RaSe2F10 [C2/c] was studied in r2SCAN+rVV10, where its volume of the conventional unit cell equals 749.3 Å³ and its number of formula units Z equals 4. Within PBEsol, CaPdSe2O6 [C2/c] is found to have a cell volume (Z = 4) of 578.8 Å³. GaNiSb [R-3m, rhombohedral] was studied in PET-OMat-S (machine-learned potential), where its volume of the unit cell (hexagonal axes, Z = 6) equals 331.7 Å³. Within PBEsol, CuCa2O2Br [R-3m, rhombohedral] is found to have a cell volume V (hexagonal axes) of 335.9 Å³, a number of atoms in the cell of 18 and a volume per atom of 18.66 Å³. Within r2SCAN+rVV10, NbBiSe2 [P-6m2, hexagonal] is found to have a unit cell volume (Z = 1) of 96.32 Å³. Within r2SCAN+rVV10, PtO7N2 [P21/c, monoclinic] is found to have a cell volume of 480.0 Å³ and a number of formula units Z of 4. Hg3Se2Te [P-3m1] was studied in r2SCAN, where its unit cell volume equals 151.5 Å³, its number of formula units Z equals 1 and its volume per atom equals 25.25 Å³. Within LDA, CdCu2SiSTe3 [Cm, monoclinic] is found to have a cell volume (Z = 2) of 392.9 Å³. VHf2NbO8 [Cmm2] was studied in PBEsol, where its unit-cell volume equals 278.5 Å³ and its number of atoms in the cell equals 24. AlHf4N3 [P63/mmc] was studied in r2SCAN, where its unit cell volume equals 217.8 Å³ and its number of formula units Z equals 2. Within LDA, GaCsPH [P3m1, trigonal] is found to have a unit cell volume of 86.36 Å³ and a number of atoms in the cell of 4. rutile hafnia was studied in LDA, where its cell volume V (6 atoms) equals 72.56 Å³. AlIn2As3 [I-4m2, tetragonal] was studied in PET-MAD-S 1.6 (machine-learned potential), where its unit-cell volume equals 317.3 Å³ and its number of formula units Z equals 2. Within PBEsol, TiZr2Hf2Se10 [R3m, rhombohedral] is found to have a cell volume (hexagonal axes) of 930.4 Å³, a number of formula units Z of 3 and a volume per atom of 20.68 Å³. Within PET-OMat-S (machine-learned potential), GaIrRuCr [R3m, rhombohedral] is found to have a volume of the unit cell (hexagonal axes) of 165.5 Å³, a number of atoms in the cell of 12 and a volume per atom of 13.80 Å³. Within r2SCAN, U2Sn5Bi [Pmmm] is found to have a conventional cell volume (Z = 1) of 209.6 Å³ and a volume per atom of 26.20 Å³. Within PET-MAD-S 1.6 (machine-learned potential), Ta4AuSiC2 [P-6m2] is found to have a cell volume V of 112.8 Å³, a number of atoms in the cell of 8 and a volume per atom of 14.10 Å³. Within PET-OMAD-S (machine-learned potential), titanium dioxide-II [Pbcn, orthorhombic] is found to have a unit cell volume of 121.5 Å³ and a number of atoms in the cell of 12. Zr2VN3 [P-3m1, trigonal] was studied in PET-OMAD-S (machine-learned potential), where its cell volume V equals 63.86 Å³ and its number of atoms in the cell equals 6. Within vdW-DF2, Sr3Sb2O8 [R-3m] is found to have a cell volume V (hexagonal axes) of 672.6 Å³ and a number of formula units Z of 3. CdBr2 [P63mc] was studied in LDA, where its unit cell volume (6 atoms) equals 164.2 Å³. Within BEEF-vdW, Zn2Ta2C [R-3m, rhombohedral] is found to have a unit cell volume (hexagonal axes, 15 atoms) of 226.3 Å³. Within r2SCAN, ordered Ta0.5Nb0.5 [Cmmm, orthorhombic] is found to have a volume of the unit cell of 72.12 Å³ and a number of atoms in the cell of 4. Ni6TiZr [Cmmm, orthorhombic] was studied in SevenNet-0 (machine-learned potential), where its volume of the conventional unit cell equals 200.5 Å³, its number of formula units Z equals 2 and its volume per atom equals 12.53 Å³. Within r2SCAN+rVV10, SnPb3Te4 [P4/mmm, tetragonal] is found to have a unit cell volume of 268.7 Å³ and a number of atoms in the cell of 8. ordered Al0.25In0.75 [I4/mmm, tetragonal] was studied in PBE, where its cell volume V (8 atoms) equals 200.2 Å³ and its volume per atom equals 25.02 Å³. URb3Cs2O6 [C2/m, monoclinic] was studied in r2SCAN, where its cell volume (Z = 2) equals 538.6 Å³ and its volume per atom equals 22.44 Å³. Within r2SCAN, PbCd2ZnSe4 [P1] is found to have a unit cell volume of 431.8 Å³ and a number of formula units Z of 2. Cd2Au2La [Fmmm, orthorhombic] was studied in r2SCAN, where its conventional cell volume equals 469.3 Å³ and its number of atoms in the cell equals 20. In2AgAu6 [P42/mnm, tetragonal] was studied in PET-OMAD-S (machine-learned potential), where its unit cell volume equals 318.9 Å³, its number of atoms in the cell equals 18 and its volume per atom equals 17.72 Å³. ordered MgSn0.5Si0.5N2 [I-4, tetragonal] was studied in PBEsol, where its unit cell volume (16 atoms) equals 195.3 Å³ and its volume per atom equals 12.21 Å³. B3 aluminum phosphide was studied in PBEsol+D3, where its conventional cell volume equals 163.4 Å³, its number of atoms in the cell equals 8 and its volume per atom equals 20.43 Å³.